We ran r2SCAN+rVV10 on the (110) face of rock salt ScSb (outermost layer a half-occupied layer of ScSb, subsurface ScSb) and found that its work function is 4.39 eV.

We ran r²SCAN on the (001) surface of BaPtAuAl5 (space group Imm2) (ending in 2 Al over Au) and found that its work function is 4.29 eV.